chalcopyrite SnZnP$_{2}$ [I$\bar{4}$2d], zinc monovacancy; r²SCAN with HSE06 band edges (remark: further charges may be stable); unpaired electrons (charge +2): 0.00; unpaired electrons (charge +1): 1; unpaired electrons (charge 0): 0.00; unpaired electrons (charge -2): 0.00
Zn4V2O9 [P21], Mo on V's site, site 2a at 0.04 0.7 0.56; r²SCAN with HSE06 band edges (remark: further charges may be stable); unpaired electrons (charge +1): 0.00; unpaired electrons (charge 0): 1
LaBiCu2O2S2 [P4mm], Mn on Cu's site; r²SCAN with HSE06 band edges (remark: further charges may be stable); unpaired electrons (charge +1): 5
monoclinic GeSiS$_{3}$ [P2$_{1}$/c], gallium atom occupying a germanium lattice site; r²SCAN+rVV10 with HSE06 band edges; unpaired electrons (charge +1): 0.00; unpaired electrons (charge 0): 1; unpaired electrons (charge -1): 0.00
Ba5V3O12F [P63/m], O vacancy, site 12i at 0.09 0.35 0.58; r²SCAN with HSE06 band edges (remark: further charges may be stable); unpaired electrons (charge +2): 0.00; unpaired electrons (charge +1): 1; unpaired electrons (charge 0): 0.00
tetragonal MgAgAsO$_{4}$ [I$\bar{4}$], silicon atom occupying an arsenic lattice site; r²SCAN with HSE06 band edges (remark: further charges may be stable); unpaired electrons (charge 0): 1; unpaired electrons (charge -1): 0.00
rhombohedral ordered MgSe$_{0.5}$S$_{0.5}$ [R$\bar{3}$m], magnesium monovacancy; r²SCAN with HSE06 band edges; unpaired electrons (charge -1): 1; unpaired electrons (charge -2): 0.00
ε-Bi$_{2}$O$_{3}$ [Pccn], magnesium atom occupying a bismuth lattice site; r²SCAN with HSE06 band edges; unpaired electrons (charge +1): 0.00; unpaired electrons (charge 0): 1; unpaired electrons (charge -1): 0.00
baghdadite (ZrCa$_{3}$Si$_{2}$O$_{9}$), nitrogen atom occupying an oxygen lattice site, Wyckoff position 4e at (0.38, 0.61, 0.73); r²SCAN with HSE06 band edges; unpaired electrons (charge +1): 2; unpaired electrons (charge 0): 1; unpaired electrons (charge -1): 0.00
monoclinic ScTbRb$_{2}$Te$_{4}$ [P2/m], magnesium atom occupying a scandium lattice site; r²SCAN+rVV10 with HSE06 band edges (remark: further charges may be stable); unpaired electrons (charge 0): 1; unpaired electrons (charge -1): 0.00
cubic ordered Mg$_{0.75}$Zn$_{0.25}$S [P$\bar{4}$3m], zinc-on-sulfur antisite defect; r²SCAN with HSE06 band edges (remark: further charges may be stable); unpaired electrons (charge +4): 0.00; unpaired electrons (charge +2): 0.00; unpaired electrons (charge +1): 1; unpaired electrons (charge 0): 0.00; unpaired electrons (charge -1): 1
stannite SnZnCu$_{2}$Se$_{4}$, zinc-on-tin antisite defect; r²SCAN with HSE06 band edges (remark: further charges may be stable); unpaired electrons (charge -1): 1; unpaired electrons (charge -2): 0.00
schafarzikite-type MgSb$_{2}$O$_{4}$, tellurium atom occupying an antimony lattice site; r²SCAN with HSE06 band edges; unpaired electrons (charge +1): 0.00; unpaired electrons (charge 0): 1; unpaired electrons (charge -1): 0.00; unpaired electrons (charge -3): 0.00
tetragonal Ti$_{2}$Sm$_{2}$O$_{5}$S$_{2}$ [I4/mmm], titanium monovacancy; r²SCAN with HSE06 band edges; unpaired electrons (charge -3): 1; unpaired electrons (charge -4): 0.00
alpha′-Ga$_{2}$S$_{3}$ [Cc], zinc atom occupying a gallium lattice site, 4a site at (0.16, 0.4, 0.49); r²SCAN with HSE06 band edges (remark: further charges may be stable); unpaired electrons (charge 0): 1; unpaired electrons (charge -1): 0.00
monoclinic BiPO$_{4}$ [P2$_{1}$/m], iron atom occupying a bismuth lattice site; r²SCAN with HSE06 band edges; unpaired electrons (charge 0): 5; unpaired electrons (charge -1): 4
diamond (C), sodium at a substitutional site; r²SCAN with HSE06 band edges; unpaired electrons (charge +2): 1; unpaired electrons (charge +1): 2; unpaired electrons (charge 0): 3; unpaired electrons (charge -1): 2; unpaired electrons (charge -2): 1; unpaired electrons (charge -3): 0.00
Cu2HgSnSe3S [Cm], Sn vacancy; r²SCAN with HSE06 band edges (remark: further charges may be stable); unpaired electrons (charge +2): 0.00; unpaired electrons (charge +1): 1
CuAu-ordered InGaP2 [P-4m2], P vacancy; r²SCAN with HSE06 band edges; unpaired electrons (charge +1): 0.00; unpaired electrons (charge 0): 1; unpaired electrons (charge -1): 0.00; unpaired electrons (charge -2): 1
pyrochlore Y$_{2}$Ge$_{2}$O$_{7}$, germanium monovacancy; r²SCAN with HSE06 band edges; unpaired electrons (charge -3): 1; unpaired electrons (charge -4): 0.00
triclinic RuP$_{4}$, ruthenium monovacancy, atomic position 2i: 0.06, 0.63, 0.33; r²SCAN with HSE06 band edges (remark: further charges may be stable); unpaired electrons (charge -1): 1; unpaired electrons (charge -2): 0.00
tetragonal Al$_{2}$S$_{3}$, nitrogen atom occupying a sulfur lattice site, 16h site at (0, 0.01, 0.75); r²SCAN with HSE06 band edges (remark: further charges may be stable); unpaired electrons (charge 0): 1; unpaired electrons (charge -1): 0.00
orthorhombic ZnDy$_{2}$S$_{4}$ [Pnma], zinc-on-sulfur antisite defect, 8d: 0.17, 0.52, 0.25; r²SCAN with HSE06 band edges (remark: further charges may be stable); unpaired electrons (charge +4): 0.00; unpaired electrons (charge +2): 0.00; unpaired electrons (charge 0): 0.00; unpaired electrons (charge -1): 1
SrMg3TiN4 [I41/a], Ti on Mg's site, site 16f at 0.02 0.41 0.06; r²SCAN with HSE06 band edges (remark: further charges may be stable); unpaired electrons (charge +2): 0.00; unpaired electrons (charge +1): 1